Simulation summary

Li2SrCrO4 [I-42m] by GGA-PBEsol (remark: other calculations of this phase find no net moment) => total spin moment 2.0 μB per formula unit
C4S6 [P21/c] by r2SCAN+D4 => net magnetic moment 0.00 μB per formula unit
Fe2SiO3Se [Ima2] by r2SCAN+rVV10 => magnetic moment per formula unit 0.00 μB
GeRhF6 [R-3] by r²SCAN (remark: another spin order may be lower) => net magnetic moment 1.00 μB/formula unit
titanium(II) oxide (TiO) [Pm-3m] by GGA-PBE => net moment per formula unit 0.00 μB
A-site-ordered perovskite BaLaCo2O6 by r²SCAN => net moment per formula unit 4.72 μB
CdIn4Sb4S [Imm2] by r2SCAN+rVV10 => total spin moment 0.00 μB/formula unit
SrAs2O6 [P-31m] by r2SCAN+rVV10 => net magnetic moment 0.00 μB/formula unit
Li5Bi6 [Immm] by GGA-PBE => net moment per formula unit 0.00 μB
SrY2Ni9 [R-3m] by r²SCAN => total spin moment per formula unit 2.22 μB
Y2ScC2 [P-3m1] by r2SCAN+D4 => net magnetic moment 0.00 μB per formula unit
CsLiF2 [C2/c] by r2SCAN+rVV10 => net magnetic moment 0.00 μB/formula unit
CuCo2Ni [Pmm2] by vdW-DF-C09 (remark: another spin order may be lower) => net magnetic moment 3.75 μB/formula unit
YbPt2Si [Pnma] by r²SCAN => total spin moment per formula unit 0.00 μB
Cu15Sb4BSe20 [I-4] by r²SCAN => total spin moment 0.00 μB/formula unit
Mg2Rh [I4/mmm] by optB86b-vdW => total magnetic moment 0.00 μB per formula unit
NaSr6NiTi2O12 [R32] by r²SCAN (remark: the magnetic order is undecided) => magnetic moment 3.00 μB/formula unit
RhNbO4 [P21] by r²SCAN => magnetic moment 0.00 μB per formula unit
LaSbSiO6 [P312] by r²SCAN => total magnetic moment 0.00 μB/formula unit
KSrSn [P63/mmc] by r2SCAN+rVV10 (remark: the magnetic order is undecided) => magnetic moment 0.00 μB/formula unit
Tl2SbF5 [Cmcm] by GGA-PBE => net moment 0.00 μB/formula unit
Li2Pb2NpO6 [P-3] by r2SCAN+rVV10 => total magnetic moment per formula unit 1.00 μB
magnesium silicon nitride (MgSiN2) [Pmc21] by r²SCAN => total magnetic moment per formula unit 0.00 μB
Cr2O3F [Pmn21] by r2SCAN+U (remark: the magnetic order is undecided) => total spin moment 5.00 μB/formula unit